At the HSE06 level, Tl2PdI2Cl2 (Pmm2, No. 25) shows a calculated band gap of 1.54 eV.
According to r2SCAN, Bi6AuO12 (R-3, No. 148) has a calculated band gap of 0.00 eV.
At the HSE06 level, AgZnInTe3 (Cm, No. 8) shows a calculated band gap of 1.01 eV.
According to HSE06, Ba3Sr3P3I2Cl (Cm, No. 8) has a calculated band gap of 2.17 eV.